DFT results

Crystal  Symmetry  System  Theory  Remark  Result  experiment
Hf2N2S  P-3m1  niobium-for-hafnium substitution  r²SCAN with HSE06 band edges  -  transition level above valence band (+1/0) 1.68 eV  -
Ac3MgAlS7  P63  -  r2SCAN  -  energy above hull 0.0 meV/atom; cohesive energy 5.24 eV/atom; density 5.31 g/cm³; formation energy with spin-orbit coupling -2.186 eV/atom  -
HfFe5  F-43m  -  PBEsol  -  elastic constant C44 100.4 GPa; largest spin moment on one atom 2.771 μB; magnetocrystalline anisotropy (positive for an easy axis) 0.000 meV/atom; magnetocrystalline anisotropy per volume (positive for an easy axis) 0.000 MJ/m³; orbital moment of the most magnetic element 0.053 μB; Poisson's ratio (Hill average) 0.295  -
Na4AgPd3O8  C2/m  -  HSE06  -  sizes of the largest moments within atomic spheres (Ag) 0.46 μB; sizes of the largest moments within atomic spheres (O) 0.13 μB  -
SO3 (sulfur(VI) oxide)  P21/c  -  r²SCAN and r²SCAN+rVV10  -  electronic permittivity 2.47; ionic permittivity 2.78; refractive index 1.57; birefringence 0.115; reflectance below the gap 0.049; electronic polarisability 3.99 Å³ per formula unit  -
low quartz (silicon(IV) oxide)  -  defect pair of a tin-for-silicon substitution and a magnesium-for-silicon substitution  HSE06  the host may rearrange around Mg_Si–Sn_Si(0); the host may rearrange around Mg_Si(0)  binding energy (positive if they attract) (Mg_Si(0) + Sn_Si(0) → Mg_Si–Sn_Si(0)) 1.44 eV  -
HfZr6Ti2  P6/mmm  -  r2SCAN  -  mean Bader charge (Hf) 0.31 e; mean Bader charge (Zr) -0.28 e; mean Bader charge (Ti) 0.68 e  -
B2O3 (diboron trioxide)  Pbcn  -  r2SCAN  -  density 3.09 g/cm³; energy above competing phases 23 meV/atom; cohesive energy 6.70 eV/atom  B2O3 (amorphous): density 1.844 g/cm³ (298 K, glass, 18-25 C); B2O3 (phase not stated): cohesive energy 3145.7 kJ/mol (298 K, standard enthalpy of atomisation)